| Compound | Space group | Theory | Result |
|---|---|---|---|
| Ga2BN3 | Imm2, orthorhombic | DFT-r2SCAN | unit cell volume (Z = 2) 112.4 Å³ |
| PtPb2 | Fm-3m | DFT-HSE06 | conventional cell volume 305.6 Å³; number of formula units Z 4 |